First-principles data

Mg$_{4}$ScY$_{5}$ (space group P4/mmm, #123)
functional: r2SCAN
E above hull: 21 meV atom⁻¹
cohesion energy: 3.22 eV/atom
density of states at the Fermi level: 0.94 per eV per atom
bare Sommerfeld coefficient: 22.3 mJ/(mol K²)
crystallographic density D$_{x}$: 3.47 g/cm³

SnCuTb$_{3}$S$_{7}$ (space group P6$_{3}$, #173)
functional: r2SCAN
constant-volume heat capacity at 50 K: 86 J/(mol K)
constant-volume heat capacity at 100 K: 172 J/(mol K)
constant-volume heat capacity at 200 K: 250 J/(mol K)
constant-volume heat capacity at 298 K: 275 J/(mol K)
constant-volume heat capacity at 600 K: 293 J/(mol K)
constant-volume heat capacity at 1000 K: 296 J/(mol K)

AlRh$_{2}$Zr$_{2}$ (space group Immm, #71)
functional: r2SCAN
E above hull: 47 meV atom⁻¹
cohesion energy: 6.02 eV/atom
density of states at the Fermi level: 0.77 per eV per atom
bare Sommerfeld coefficient: 9.05 mJ/(mol K²)
crystallographic density D$_{x}$: 7.75 g/cm³

A15 AuZr$_{3}$
functional: r2SCAN
E above hull: 0.0 meV atom⁻¹
cohesion energy: 5.50 eV/atom
density of states at the Fermi level: 0.92 per eV per atom
bare Sommerfeld coefficient: 8.68 mJ/(mol K²)
crystallographic density D$_{x}$: 9.35 g/cm³
spin-orbit-corrected formation energy per atom: -0.406 eV/atom